First-principles data

Crystal & Symmetry & Functional & Result \\
\hline
orthorhombic Mn1 N2 Ra1 & Cmce & r2SCAN meta-GGA & unit-cell volume 545.6 Å³; number of formula units Z 8 \\
CdZnSeTe & R3m & Stillinger-Weber (force field) & unit-cell volume (hexagonal axes) 336.9 Å³; number of formula units Z 3; volume per atom 28.07 Å³ \\